Calculated properties

formula & symmetry & case & method & remark & result \\
\hline
Cs3ErF6 & C2/m & - & r2SCAN shifted to the HSE06 gap & - & long-wavelength limit of the optical refractive index n$_{∞}$ 1.48; high-frequency dielectric constant 2.18; refractive index at 589 nm 1.48; Δn(λ → ∞) 0.001; refractive-index anisotropy at 589 nm 0.001; constringence 85 \\
Ag$_{2}$TiN$_{2}$ & P$\bar{3}$m1, No. 164 & - & HISS & - & incompressibility 156 GPa \\
VBrCl & P3m1, No. 156 & - & r2SCAN+D3(BJ) & not the ground state & lowest zone-centre optic mode frequency (negative when imaginary) 156.5 cm^-1 \\
TaNiGa & Cmcm, No. 63 & - & rSCAN & - & electronic DOS in a window of about ±0.2 eV centered on the Fermi energy 0.392 states/eV per atom \\
Mg$_{3}$ZnS$_{4}$ & P$\bar{4}$3m, No. 215 & N atom occupying a S lattice site, at the chemical potential limit most favorable to the defect & r2SCAN with HSE06 band edges & - & formation energy at the VBM for charge state +2 2.07 eV; formation energy at the VBM for charge state 0 2.86 eV; formation energy at the VBM for charge state -1 4.00 eV \\
K3CeBi2S6 & C2/m & - & r2SCAN+rVV10 shifted to the HSE06 gap & - & long-wavelength limit of the optical refractive index n$_{∞}$ 2.27; high-frequency dielectric constant 5.16; refractive index at 589 nm 2.36; Δn(λ → ∞) 0.154; refractive-index anisotropy at 589 nm 0.179; constringence 21 \\
Pt2ZnGa2 & P-3m1 & - & r²SCAN & - & magnetic moment per atom 0.00 μB/atom \\
HfZrS$_{2}$Se$_{2}$ & P2$_{1}$/m, No. 11 & neutral Se on the Hf site, supercell of 24 atoms & HSE06+D3 & - & average outward displacement of the defect's nearest neighbors 0.016 Å; largest displacement of a host atom 0.195 Å \\
In$_{2}$BiO$_{5}$ & C2/c, No. 15 & (100)-oriented surface, slab thickness = 10.3 Å & BEEF-vdW & doubtful: the cell's symmetry or starting geometry may have kept it from a lower structure & work function φ 5.89 eV \\
VNi15Al4 & P4/m & - & r²SCAN & - & root mean square Fermi velocity 1.96 10⁵ m/s; a-axis plasma frequency 2.32 eV; ω$_{p}$ (E ∥ b) 2.32 eV; plasma energy along the c direction 2.76 eV \\
RbAg$_{2}$F$_{7}$ & C2/c, No. 15 & - & r²SCAN & - & density-of-states mass of conduction electrons 11 m_0; effective DOS N$_{c}$ (T = 300 K) 9e+20 cm⁻³; E$_{CB2}$ − E$_{CB1}$ 0.01 eV; hole effective mass m$_{h}$* 6.9 m_0; valence-band density-of-states effective mass 7.6 m_0; effective density of states at the valence band edge at room temperature 5.3e+20 cm⁻³ \\
Ti$_{8}$O$_{2}$N$_{3}$ & C2/m, No. 12 & - & r²SCAN & - & real permittivity ε′ at 633 nm -4.4; imaginary part of the relative permittivity at 633 nm 25 \\
Co$_{5}$In$_{2}$Ni & R3m, No. 160 & - & HISS & doubtful: the cells may be in different spin or electronic states, so their differences needn't come from the stated change & electronic DOS in a window of about ±0.2 eV centered on the Fermi energy 0.161 states/eV per atom; spin polarization near E$_{F}$ 14.47 %; highest spin magnetic moment among all atomic sites 2.399 μB \\
Rb3GdBr6 & C2 & - & r2SCAN+U ΔSCF, scaled to measurement & - & estimated lowest 4f→5d absorption energy of Ce³⁺ 3.56 eV \\
ScPd on InP(001) & - & - & r²SCAN & - & γ$_{int}$ -0.32 J m-2 \\
Na2Ge2O5 & C2/m & - & PBEsol & - & lowest zone-centre optic mode frequency (negative when imaginary) -126.1 cm^-1; mean high-frequency relative permittivity 3.235; orientationally averaged refractive index in the long-wavelength limit 1.798 \\
Lu$_{5}$Sn$_{3}$O & I4/mcm, No. 140 & - & r²SCAN & - & stiffness matrix element C$_{11}$ 135 GPa; stiffness matrix element C$_{12}$ 30.7 GPa; stiffness matrix element C$_{13}$ 54.4 GPa; stiffness matrix element C$_{33}$ 131 GPa; stiffness matrix element C$_{44}$ 62.3 GPa; stiffness matrix element C$_{66}$ 47.3 GPa \\
Rb$_{2}$HfBr$_{6}$ & I4/m, No. 87 & - & r²SCAN & doubtful & m$_{h}$* (harmonic average over directions) 1.548 m_0 \\
Y$_{5}$SiTe$_{5}$ & C2/m, No. 12 & - & r2SCAN+rVV10 & - & reflectance (λ = 450 nm) 33 %; reflectance (λ = 550 nm) 29 %; reflectance (λ = 633 nm) 28 %; reflectance (λ = 650 nm) 28 % \\
SrAgPtSi2 & I-4m2 & - & SevenNet-l3i5 (machine-learned potential) & - & lowest zone-centre optic mode frequency (negative when imaginary) 74.33 cm^-1 \\
Sr$_{2}$Hf$_{3}$S$_{8}$ & C2/m, No. 12 & at T = 300 K & r2SCAN+rVV10 & - & phonon thermal conductivity (κ$_{ph}$) 3.5 W/m-K; isotopically pure lattice thermal conductivity 3.6 W/m-K; lattice thermal conductivity at a crystallite size of 100 nm 2.1 W/m-K; thermal diffusivity due to phonons 2.3 mm²/s; volumetric heat capacity at constant volume 1.51 MJ/(m³ K); heat-capacity-weighted anharmonic phonon linewidth as a percentage of frequency 2.0 \\
Li$_{5}$VO$_{5}$ & C2/m, No. 12 & - & vdW-DF2 & - & calculated minimum direct band gap 1.413 eV \\
Ge$_{3}$Si$_{2}$ & R$\bar{3}$m, No. 166 & (0001)-plane biaxial strain: +4.5%, cell clamped out of plane & Tersoff (force field) & - & lowest zone-centre optic mode frequency (negative when imaginary) 65.02 cm^-1 \\
Bi$_{2}$GeTe$_{4}$ & R$\bar{3}$m, No. 166 & - & r2SCAN+rVV10 & - & electron effective mass 0.18 m_0 \\